{"formula": "V5SiB2", "sg": "I4/mcm", "xc": "r2SCAN meta-GGA", "K_0 [GPa]": 240}